1. Cu2S3SeSnZn in P1, triclinic: r²SCAN E_form -0.5 eV/atom